{"compound": "SrZrGeO5", "space_group": "C2/c, monoclinic", "method": "r2SCAN", "unit cell volume (Z = 4) [Å³]": 452.2}
{"compound": "Zr3Cu3AuPb2", "space_group": "P-62m, hexagonal", "method": "optB88-vdW", "cell volume V [Å³]": 174.2, "number of formula units Z": 1}
{"compound": "Hf2ZrSb", "space_group": "Cmcm, orthorhombic", "method": "r2SCAN", "unit cell volume (Z = 4) [Å³]": 360.2}
{"compound": "NaAuCd", "space_group": "Pnma", "method": "r2SCAN", "volume of the unit cell [Å³]": 273.8, "number of atoms in the cell": 12}